Calculated properties

orthorhombic NaAuCu$_{2}$Hg$_{2}$I$_{8}$ [F222] | PBE | cell volume V (56 atoms): 2174 Å³
orthorhombic In$_{2}$AlSb$_{3}$ [C222$_{1}$] | PET-OMat-S (machine-learned potential) | cell volume V (Z = 4): 821.9 Å³
hcp gold [P6$_{3}$/mmc] | EAM (force field) | cell volume V: 33.64 Å³ | number of atoms in the cell: 2
CaMg(CO3)2 [Pnnm] | r²SCAN | cell volume V: 223.8 Å³ | number of atoms in the cell: 20
tetragonal ordered PtSe$_{0.25}$S$_{0.75}$ [I$\bar{4}$2m] | optB88-vdW | cell volume V (16 atoms): 319.3 Å³
tetragonal Tl$_{5}$AgO$_{2}$S [P4/mmm] | r²SCAN | cell volume V: 253.4 Å³ | number of formula units Z: 1
tetragonal TaAg [P4/mmm] | r²SCAN | cell volume V: 34.56 Å³ | number of atoms in the cell: 2
L10 NiCu | r²SCAN | cell volume V: 21.78 Å³ | number of atoms in the cell: 2 | volume per atom: 10.89 Å³
LiYAuGa [F-43m] | LDA | cell volume V (16 atoms): 276.8 Å³
rhombohedral KScTe$_{2}$ [R$\bar{3}$m] | r²SCAN | cell volume V (hexagonal axes, 12 atoms): 391.2 Å³ | volume per atom: 32.60 Å³
Zr3MnC (zirconium manganese carbide) [P4/nmm] | r²SCAN | cell volume V: 176.7 Å³ | number of atoms in the cell: 10
monoclinic Rb$_{2}$SiTe$_{3}$ [C2/m] | r2SCAN+rVV10 | cell volume V: 964.8 Å³ | number of atoms in the cell: 24
tetragonal CaPtSi [P4/nmm] | HSE06 | cell volume V (Z = 2): 123.1 Å³
tetragonal LaNb$_{4}$O$_{6}$ [P4/mmm] | r²SCAN | cell volume V (11 atoms): 139.8 Å³
monoclinic BaAg$_{2}$SiTe$_{3}$Se [Cm] | r²SCAN | cell volume V (Z = 2): 494.2 Å³
monoclinic RuNiGe$_{2}$ [P2$_{1}$] | PBEsol | cell volume V (8 atoms): 106.0 Å³